Computed values

VMnO<sub>4</sub> [I4<sub>1</sub>md] / PBE+U / cell volume V (24 atoms): 251.8 Å³
TaO [R-3m] / LDA+SOC / cell volume V (hexagonal axes, 6 atoms): 63.22 Å³ / volume per atom: 10.54 Å³
AgCs<sub>2</sub> [P4<sub>2</sub>/mnm] / DFT (r2SCAN) / cell volume V: 440.9 Å³ / number of formula units Z: 2
AgNaTe [P6<sub>3</sub>/mmc] / hybrid DFT (HSE06) / cell volume V (6 atoms): 160.8 Å³
In2GaSb3 [P3m1] / AM05 / cell volume V (6 atoms): 200.3 Å³
GaBNP [Pmc2<sub>1</sub>] / DFT (r2SCAN) / cell volume V: 94.46 Å³ / number of formula units Z: 2
La4Ag2AuIn [R-3m] / DFT (r2SCAN) / cell volume V (hexagonal axes, 24 atoms): 678.7 Å³ / volume per atom: 28.28 Å³
Zn<sub>4</sub>Cu<sub>2</sub>Y<sub>3</sub> [C2/m] / PET-MAD-S 1.6 (machine-learned potential) / cell volume V (Z = 2): 347.2 Å³
AlNi<sub>4</sub>Ge<sub>3</sub> [Im-3m] / r2SCAN+rVV10 / cell volume V (16 atoms): 194.1 Å³
AuSc<sub>3</sub>N [Imma] / DFT (r2SCAN) / cell volume V (Z = 4): 336.8 Å³ / volume per atom: 16.84 Å³
Pt<sub>4</sub>IrNb<sub>5</sub> [P4/mmm] / DFT (r2SCAN) / cell volume V (10 atoms): 161.0 Å³
Ti4AgZn [P4/mmm] / DFT (PBEsol) / cell volume V: 96.85 Å³ / number of formula units Z: 1 / volume per atom: 16.14 Å³